* LiFeSeS in I2₁2₁2₁: r2SCAN (remark: not the ground state; doubtful) unit cell volume 309.2 Å³, number of atoms in the cell 16, volume per atom 19.33 Å³
* La₄AgIn in P4/mmm: r2SCAN unit cell volume (6 atoms) 188.8 Å³, volume per atom 31.46 Å³